Computed values

CoNi2Fe [P4/mmm] by DFT (r2SCAN) → total spin moment 6.03 μB per formula unit
monoclinic Fe3CoMn2 [C2/m] by hybrid DFT (HSE06) (remark: doubtful: the run may have ended in a false, metastable or unconverged electronic or spin state; another spin order may be lower) → total spin moment 11.15 μB per formula unit
tetragonal CoNiBeSi [P4mm] by DFT (r2SCAN) → total spin moment 0.70 μB per formula unit
orthorhombic CeCuGe2 [Cmcm] by DFT (r2SCAN) → total spin moment 0.00 μB per formula unit
VMn2Ga [Fm-3m] by DFT (LDA) (remark: doubtful) → total spin moment 1.98 μB per formula unit
triclinic CoVO3 [P-1] by r2SCAN+U → total spin moment 0.00 μB per formula unit
Ba2Ni3Sb4 [C2/c] by DFT-PBE → total spin moment 0.00 μB per formula unit
tetragonal SmCr2Si2 [P4/mmm] by DFT (r2SCAN) (remark: 4f moments left out) → total spin moment 0.00 μB per formula unit